Computed values

| crystal | space group | theory | result |
|---|---|---|---|
| Bi6ZnMn6 | No. 189 | r²SCAN | density 8.94 g/cm³; energy above competing phases 90 meV/atom; cohesive energy 2.62 eV/atom; states at Fermi level 0.40 per eV per atom |
| LaYNiZn3 | Cm | GGA-PBE | density 6.57 g/cm³; cohesive energy 3.11 eV/atom; states at Fermi level 0.68 per eV per atom |
| NbOBr2 | C2 | rev-vdW-DF2 | density 4.85 g/cm³; energy above competing phases -40 meV/atom |
| BeV3N | No. 63 | r²SCAN | density 5.60 g/cm³; energy above competing phases -12 meV/atom; cohesive energy 5.27 eV/atom; states at Fermi level 0.47 per eV per atom |
| 2H-silver gallium oxide | - | GGA-PBEsol | density 7.284 g/cm³; mean distance to the nearest neighbour 2.019 Å; lattice constant a 2.987 Å; lattice constant c 12.37 Å; mean distance from the Ag site to its 2 nearest neighbours 2.084 Å |
| Mn2C | No. 58 | r²SCAN | density 6.39 g/cm³; cohesive energy 4.77 eV/atom; states at Fermi level 0.45 per eV per atom |
| PbCs2Cl2F2 | No. 139 | r2SCAN+rVV10 | density 4.77 g/cm³; energy above competing phases 29 meV/atom; cohesive energy 3.71 eV/atom |
| BaCdOS | Cmcm | r²SCAN | density 5.68 g/cm³; cohesive energy 4.06 eV/atom |